Task: estimate the MACE-MPA-0 (machine-learned potential) result for ditantalum pentoxide (Ta$_2$O$_5$) [I4/mmm].
Answer: unit cell volume 265.5 Å³, number of atoms in the cell 14 and volume per atom 18.96 Å³

Q: What does DFT (PBE) give for AlB3N4 [P-43m]?
A: The unit cell volume is 56.61 Å³ and the number of formula units Z is 1.

Q: What does DFT (PBEsol) give for Pd$_3$Bi [I4/mmm]?
A: The unit cell volume is 135.0 Å³ and the number of atoms in the cell is 8.

Task: estimate the PET-OMat-S+D3(BJ) (machine-learned potential) result for Ga$_3$P$_2$As [Imm2].
Answer: unit cell volume 252.5 Å³ and number of atoms in the cell 12

Q: What does Tersoff (force field) give for hexagonal-diamond germanium?
A: The unit cell volume is 90.51 Å³ and the number of atoms in the cell is 4.

Q: What does TPSS give for CdSiN$_2$ [I-42d]?
A: The unit cell volume (16 atoms) is 191.3 Å³.

Q: What does DFT (PBEsol) give for SrPd2InSi [P4/nmm]?
A: The unit cell volume (Z = 2) is 201.1 Å³ and the volume per atom is 20.11 Å³.

Q: What does HSE06 hybrid DFT give for ScAu$_4$ [I4/m]?
A: The unit cell volume is 177.3 Å³ and the number of atoms in the cell is 10.

Task: estimate the r²SCAN+rVV10 result for Ni2Se3S [P21].
Answer: unit cell volume 214.2 Å³ and number of formula units Z 2

Q: What does rVV10 give for Bi$_2$GeSb$_2$Te$_7$ [P-3m1]?
A: The unit cell volume is 408.1 Å³, the number of formula units Z is 1 and the volume per atom is 34.01 Å³.

Task: estimate the vdW-DF result for C49 titanium disilicide.
Answer: unit cell volume 181.8 Å³ and number of formula units Z 4

Task: estimate the r²SCAN+rVV10 result for Pt$_2$Se$_3$ [Cmcm].
Answer: unit cell volume 468.5 Å³, number of formula units Z 4 and volume per atom 23.42 Å³

Task: estimate the r2SCAN meta-GGA result for nickeline (nickel monoarsenide).
Answer: unit cell volume (4 atoms) 56.32 Å³

Q: What does r2SCAN meta-GGA give for LiPdH$_3$ [Pm-3m]?
A: The unit cell volume (Z = 1) is 42.15 Å³.

Task: estimate the DFT (PBEsol) result for BaAl2HfO6 [P4/mmm].
Answer: unit cell volume (10 atoms) 104.2 Å³

Q: What does MACE-MPA-0 (machine-learned potential) give for Ti$_2$Si$_3$C$_5$ [P3m1]?
A: The unit cell volume is 116.5 Å³ and the number of formula units Z is 1.

Q: What does DFT (PBEsol) give for Ba$_2$ZrS$_4$ [I4/mmm]?
A: The unit cell volume (14 atoms) is 377.9 Å³.

Q: What does r2SCAN meta-GGA give for SrNdGaO$_4$ [I4mm]?
A: The unit cell volume (Z = 2) is 181.9 Å³ and the volume per atom is 12.99 Å³.

Q: What does r²SCAN+rVV10 give for ZrTiSnSe$_6$ [Cm]?
A: The unit cell volume (18 atoms) is 450.2 Å³ and the volume per atom is 25.01 Å³.

Task: estimate the r²SCAN+rVV10 result for LaBiSb$_2$O$_8$ [C2].
Answer: unit cell volume 311.8 Å³ and number of atoms in the cell 24

Q: What does r2SCAN meta-GGA give for YScMnNiIr [Pbcm]?
A: The unit cell volume is 367.4 Å³, the number of atoms in the cell is 20 and the volume per atom is 18.37 Å³.

Task: estimate the r2SCAN meta-GGA result for Nb$_6$MoGe$_3$B$_8$ [P3m1].
Answer: unit cell volume 210.6 Å³ and number of atoms in the cell 18

Task: estimate the r²SCAN+rVV10 result for Sr$_2$SiSe$_4$ [P2$_1$/m].
Answer: unit cell volume (14 atoms) 384.7 Å³

Task: estimate the r2SCAN meta-GGA result for Mn$_6$C$_2$O [Cmmm].
Answer: unit cell volume 405.1 Å³, number of atoms in the cell 36 and volume per atom 11.25 Å³